Computed values

monoclinic Mg(ClO4)2 [P21/c, No. 14] / DFT (r2SCAN) / highest polar longitudinal frequency: 1291 cm-1
monoclinic Ni3Sn4 [C2/m, No. 12] / PBE0 / formation energy: -0.26 eV per atom; vs experimental value: formation enthalpy -168 kJ/mol (298 K)
cubic Sc3PbC [Pm-3m, No. 221] / DFT (r2SCAN) (remark: without LO-TO splitting) / highest zone-center phonon: 489 cm⁻¹
hexagonal Ba2Au2BiAs [P-6m2, No. 187] / r2SCAN+rVV10 / field gradient's asymmetry (Ba): 0.00 / field gradient Vzz (Bi): -47.7 ×10²¹ V/m² / field gradient's asymmetry (Bi): 0.00